1. SbS (C2/c): Slack's formula on r2SCAN+rVV10's elastic constants lattice thermal conductivity at 300 K by Slack's formula 0.2 W/(m K)